crystal & symmetry & functional & result \\
\hline
TiMoB2 & Amm2, #38 & DFT (r2SCAN) & elastic constant C44 223 GPa; elastic constant C55 215 GPa; elastic constant C66 261 GPa \\
IrAuZn2 & Cmmm & DFT (r2SCAN) & elastic constant C11 312 GPa; elastic constant C12 162 GPa; elastic constant C13 123 GPa; elastic constant C22 200 GPa; elastic constant C23 169 GPa; elastic constant C33 248 GPa \\
SrCeI4 & C2/c & r2SCAN+U & elastic constant C11 47.9 GPa; elastic constant C12 8.2 GPa; elastic constant C13 10.0 GPa; elastic constant C22 41.8 GPa; elastic constant C23 13.8 GPa; elastic constant C33 44.2 GPa \\
V2NiGe & P4/mmm, #123 & DFT (r2SCAN) & elastic constant C11 181 GPa; elastic constant C12 183 GPa; elastic constant C13 127 GPa; elastic constant C33 316 GPa; elastic constant C44 117 GPa; elastic constant C66 114 GPa \\